r²SCAN, with faces that a learned potential relaxed and DFT didn't run on Ge1 Mn1 Pd1 (P-62m), face: (1 1 0) finished: formation energy of a 5 nm particle, from slabs that a learned potential relaxed and DFT didn't = -0.234 eV per atom